formula  symmetry  case  functional  remark  result
Al2 As1 In1 P2  I$\bar{4}$m2  -4.5% biaxial strain in the (110) plane  r2SCAN  -  energy relative to the unstrained cell 37.19 meV/atom; mean in-plane stress, positive in tension -6.065 GPa
Au3 Nb1 Te4  P$\bar{4}$3m  -3% biaxial strain in the (110) plane, other dimensions held  PBEsol  -  energy relative to the unstrained cell 13.04 meV/atom; mean in-plane stress, positive in tension -2.497 GPa
Be1 Cl3 Rb1  Cmc2$_1$  +2.4% uniaxial strain along [001]  PBEsol  -  energy relative to the unstrained cell 1.448 meV/atom; uniaxial stress, positive in tension 0.705 GPa
famatinite Cu3SbS4  I-42m  +1.6% biaxial strain in the (100) plane  HSE06  -  energy relative to the unstrained cell 2.522 meV/atom; mean in-plane stress, positive in tension 1.269 GPa
Mn2 Sb2 Sr1  P$\bar{3}$m1  +2% biaxial strain in the (0001) plane, other dimensions held  SevenNet-l3i5 (machine-learned potential)  not the ground state  energy relative to the unstrained cell 5.430 meV/atom; mean in-plane stress, positive in tension 1.477 GPa
CsRbLa2O4  P-6m2  +1.5% biaxial strain in the (0001) plane  SevenNet-0 (machine-learned potential)  -  energy relative to the unstrained cell 4.745 meV/atom; mean in-plane stress, positive in tension 2.395 GPa
Al1 Ca1 In1 Se4  I$\bar{4}$  +2% biaxial strain in the (100) plane, other dimensions held  SevenNet-l3i5+D3(BJ) (machine-learned potential)  -  energy relative to the unstrained cell 3.995 meV/atom; mean in-plane stress, positive in tension 1.081 GPa
carborundum (SiC)  P4$_2$/mnm  -2% uniaxial strain along [100]  PBEsol  -  energy relative to the unstrained cell 4.082 meV/atom; uniaxial stress, positive in tension -5.926 GPa
Al2 Ba1 O9 Sr2 Zr1  P$\bar{3}$m1  +1% biaxial strain in the (0001) plane  PET-OMat-S (machine-learned potential)  -  energy relative to the unstrained cell 2.083 meV/atom; mean in-plane stress, positive in tension 2.616 GPa
TaP  I41md  -1% uniaxial strain along [001]  PET-OMAD-S+D3(BJ) (machine-learned potential)  -  energy relative to the unstrained cell 0.998 meV/atom; uniaxial stress, positive in tension -2.144 GPa
Cd2 Hg1 Mg1 S4  I$\bar{4}$2m  +1% biaxial strain in the (001) plane  r2SCAN  -  energy relative to the unstrained cell 0.710 meV/atom; mean in-plane stress, positive in tension 0.454 GPa
Cu1 Ga2 Hf2 Ni3  P3m1  +0.75% uniaxial strain along [0001]  PET-OMat-S (machine-learned potential)  -  energy relative to the unstrained cell 0.444 meV/atom; uniaxial stress, positive in tension 1.291 GPa
Ca2 Sn1 Te3  Immm  -1% uniaxial strain along [010]  PET-OMAD-S (machine-learned potential)  -  energy relative to the unstrained cell 1.067 meV/atom; uniaxial stress, positive in tension -1.106 GPa
Hg1 Te5 Zn4  R3m  +3% uniaxial strain along [1-100]  r2SCAN  -  energy relative to the unstrained cell 4.853 meV/atom; uniaxial stress, positive in tension 1.749 GPa
Mg4IrPtAl2  P-6m2  -2% biaxial strain in the (0001) plane  r2SCAN  -  energy relative to the unstrained cell 11.91 meV/atom; mean in-plane stress, positive in tension -5.644 GPa
lithium orthoarsenate (Li$_3$AsO$_4$)  P$\bar{4}$3n  -1.5% biaxial strain in the (001) plane  PET-OMAD-S (machine-learned potential)  -  energy relative to the unstrained cell 1.980 meV/atom; mean in-plane stress, positive in tension -2.131 GPa